Calculations on sodium aurate in P21/c, monoclinic with r2SCAN meta-GGA yield a magnetic moment of 0.00 μB/formula unit. With r2SCAN+U, we obtain for AgCrF5 in P2/m, monoclinic a net moment of 0.00 μB/formula unit. With r2SCAN+rVV10, we obtain for MgInGaTe4 in I-4, tetragonal a total spin moment of 0.00 μB per formula unit. Calculations on CsCuIn2S4 in P-4m2, tetragonal with r2SCAN+rVV10 yield a magnetic moment per formula unit of 0.00 μB.